Simulation summary

Compound & Symmetry & System & Theory & Remark & Result & observed \\
\hline
intermetallic Er$_{8}$Os$_{5}$Cu$_{3}$ & Pm$\bar{3}$m, cubic & - & DFT (r2SCAN) & - & formation energy with respect to competing phases 22 meV per atom; density of states at the Fermi level 0.33 per eV per atom & - \\
Zr3Ti4As4 & Immm & neutral Zr interstitial, 33-atom cell, from the pure elements & OFR2 & doubtful: it includes the strain energy of another functional's geometry & formation energy E$_{f}$ 2.48 eV & - \\
C$_{18}$H$_{32}$CdN$_{6}$O$_{8}$ & C2, monoclinic & Cl$_{O}$ defect, 4c site (0.07, 0.29, 0.31) & r2SCAN+rVV10 with HSE06 band edges & - & unpaired-electron count n$_{unp}$ at a net charge of +1 0.00; unpaired-electron count n$_{unp}$ at a net charge of 0 1; unpaired-electron count n$_{unp}$ at a net charge of -1 0.00 & - \\
intermetallic Hf$_{2}$PdAl$_{3}$ & P6$_{3}$/mmc, hexagonal & - & DFT (r2SCAN) & - & density of states at the Fermi level with spin-orbit coupling 0.62 per eV per atom & - \\
CdPb₃SSeTe₂ & Cm & - & DFT-LDA & - & direction-averaged hole mass m$_{h}$ (harmonic mean) 0.077 m0; shear modulus (VRH average) 21.39 GPa; Young's modulus (Voigt–Reuss–Hill average) 53.54 GPa; VRH Poisson's ratio 0.252; aggregate compressional wave velocity V$_{P}$ 2.862 km s⁻¹ & - \\
intermetallic Ca$_{2}$Au$_{5}$Sn & I4mm, tetragonal & - & DFT (r2SCAN) & - & ħω_p (intraband, unscreened) 5.21 eV; minimum Drude plasma frequency over polarization directions 4.09 eV; lowest plasmon frequency 10.56 eV; negative of the ratio of the real to the imaginary part of the permittivity at 633 nm 0.83; solar energy absorption of an opaque layer 28 %; visible light transmission (VLT) through a 10 nm film 29 % & - \\
CsCr5Se8 & C2/m & - & DFT (r2SCAN) & - & one-dimensional rms displacement of Cs atoms at 0 K 0.049 Å; one-dimensional rms displacement of Cr atoms at 0 K 0.043 Å; one-dimensional rms displacement of Se atoms at 0 K 0.041 Å & - \\
zinc gallium aluminum selenide (ZnGaAlSe$_{4}$) & I$\bar{4}$, tetragonal & electron transport & r2SCAN + spin-orbit coupling & - & highest power factor normalised by the relaxation time at 300 K 3.8 ×10¹⁰ W/(m K² s); highest power factor normalised by the relaxation time at 600 K 14 ×10¹⁰ W/(m K² s); highest power factor normalised by the relaxation time at 900 K 28 ×10¹⁰ W/(m K² s) & - \\
Ca$_{2}$BiO$_{2}$(AsO$_{4}$) & Cmc2$_{1}$, orthorhombic & V$_{As}^{0}$ defect, under arsenic-rich conditions & DFT (r2SCAN) & - & ΔE$_{f}$ without atomic relaxation 12.74 eV; change in net magnetisation 1 μB & - \\
CaV$_{x}$Ti$_{1-x}$O$_{3}$ (x = 0.625) & Pnma, orthorhombic & random solid solution & r2SCAN+U & - & mean nearest-neighbour V–O distance 1.93 Å; mean nearest-neighbour Ti–O distance 1.95 Å & - \\
indium gallium tungsten oxide (InGaWO$_{6}$) & P$\bar{3}$1c, trigonal & - & DFT (r2SCAN) & - & total (electronic + ionic) dielectric constant 29.0 & - \\
Hf$_{3}$GeO$_{8}$ & P$\bar{4}$3m, cubic & V$_{Hf}$ defect, growth conditions most conducive to defect formation & r2SCAN with HSE06 band edges & - & formation energy in the +2 charge state with the Fermi level at the valence band maximum 5.25 eV; formation energy in the +1 charge state with the Fermi level at the valence band maximum 6.33 eV; formation energy in the -1 charge state with the Fermi level at the valence band maximum 8.63 eV; formation energy in the -4 charge state with the Fermi level at the valence band maximum 14.10 eV & - \\
Ca4AlN & Cmcm & - & r2SCAN+rVV10 & - & net magnetization 0.02 μB/atom & - \\
B2 MgTl & Pm$\bar{3}$m, cubic & - & PET-OMAD-S (machine-learned potential) & without LO-TO splitting & highest-frequency Γ mode without LO–TO splitting 151 cm⁻¹ & - \\
intermetallic Cs$_{2}$LiScBi$_{2}$ & Ibam, orthorhombic & - & r2SCAN+rVV10 shifted to the HSE06 gap & - & calculated absorption onset relative to the band gap 0.30 eV; threshold energy for direct absorption of 10 per micrometer 2.21 eV; direct absorption coefficient at 589 nm 6.1 per μm; maximum theoretical PV efficiency for a 0.5-micrometer-thick absorber (direct absorption only) 25.1 % & - \\
Li$_{2}$SeO$_{4}$·H$_{2}$O & P2$_{1}$, monoclinic & (001)-oriented surface, terminated by H over O, from the bulk band edges & DFT (r2SCAN) & - & VBM depth below vacuum 7.84 eV & - \\
Sb$_{2}$Se$_{2}$Te & R$\bar{3}$m, rhombohedral & -3% axial strain along [0001] at fixed cross-section & HSE06+D3(BJ) & - & calculated energy band gap 0.38 eV & - \\
1L-PtSeS/1L-Mo$_{x}$W$_{1-x}$S$_{2}$ (x = 0.5) & - & - & r2SCAN+rVV10 & - & interlayer adhesion energy 16.0 meV/Å²; d$_{int}$ 3.37 Å; interface dipole 0.0396 eV & - \\
iron vanadium oxide (FeV$_{3}$O$_{8}$) & C2, monoclinic & - & r2SCAN+U & - & average Bader volume of Fe 10.2 Å³; average Bader volume of V 8.4 Å³; average Bader volume of O 19.3 Å³ & - \\
TlFeSe2 & C2/m & - & r2SCAN + spin-orbit coupling & - & magnetocrystalline anisotropy energy per unit volume 0.49 MJ/m³; magnetocrystalline anisotropy energy 0.32 meV per magnetic atom & - \\
Cr$_{2}$(SO$_{4}$)$_{3}$ & R$\bar{3}$, rhombohedral & (0001)-oriented surface, terminated by CrO$_{3}$ over 3 O & r2SCAN+U & - & surface energy 0.74 J m-2 & - \\
Hf$_{2}$PSe$_{2}$ & R$\bar{3}$m, rhombohedral & - & PBEsol + spin-orbit coupling & - & plasma frequency 3.9 eV; r.m.s. band velocity at the Fermi level 0.69 ×10⁶ m/s; DOS at E$_{F}$ summed over both spin channels 0.26 per eV per atom; electron–phonon mass-enhancement parameter λ 0.39; electron-phonon coupling parameter for transport 0.53; energy below which phonons contribute 50% of the transport coupling constant λ$_{tr}$ 11 meV & - \\
Ti2Mo & I4/mmm & - & DFT (r2SCAN) & - & volume per atom 16.4 A^3/atom & - \\
intermetallic Ca$_{3}$PdAu$_{8}$ & R3m, rhombohedral & - & DFT (r2SCAN) & - & Ca 3d PDOS at E$_{F}$ (states/eV/Ca atom) 0.30; Pd 4d PDOS at E$_{F}$ (states/eV/Pd atom) 0.15; Au 5d PDOS at E$_{F}$ (states/eV/Au atom) 0.096 & - \\
rubidium lead chloride (RbPbCl$_{3}$) & R$\bar{3}$, rhombohedral & ε$_{biax}$ = +1.6% in the (11$\bar{2}$0) plane & hybrid DFT (HSE06) & - & calculated E$_{g}$ (direct) 4.778 eV; strain energy 0.729 meV per atom; ⟨σ$_{∥}$⟩ (tension positive) 0.223 GPa & - \\
intermetallic TiTaCo$_{2}$Al$_{4}$ & P4mm, tetragonal & - & PBEsol+DMFT & - & maximum dynamically screened moment of a d shell in the paramagnetic state 0.223 μB; maximum equal-time d-shell moment 1.640 μB; quasiparticle mass renormalisation 1.255 & - \\
intermetallic VMnPd$_{2}$ & P4/mmm, tetragonal & - & r2SCAN + spin-orbit coupling & - & magnetocrystalline anisotropy energy per unit volume -0.56 MJ/m³; magnetocrystalline anisotropy energy -0.10 meV per magnetic atom; spin contribution to the magnetization 0.34 T & - \\
Ca$_{5}$S$_{4}$Se & C2/m, monoclinic & (010)-oriented surface, 6.0 Å slab & PBEsol+D3 & - & surface electron affinity (EA) 2.30 eV & - \\
intermetallic La$_{2}$Mg$_{4}$FeRh & Amm2, orthorhombic & - & DFT (r2SCAN) & - & Rh 4d orbital occupancy per atom 8.7; rhodium 4d band centre (filled states only, Fermi level at zero) -2.31 eV & - \\
BSeF & P3m1, trigonal & - & r2SCAN + spin-orbit coupling & - & VB spin splitting 0.00 meV; magnitude of the conduction-band spin splitting 3 meV; spin-splitting strength α in the conduction band 0.22 eV Å & - \\
Heusler Co$_{2}$TiAl & - & - & DFT (r2SCAN) & in its own antiferromagnetic order & net magnetization 0.00 μB/atom & saturation moment per atom 0.185 μB (L2_1 Heusler) \\
strontium manganese arsenide (Sr$_{4}$MnAs$_{4}$) & P4$_{2}$/nmc, tetragonal & - & r2SCAN+rVV10 & - & net magnetization 0.33 μB/atom & - \\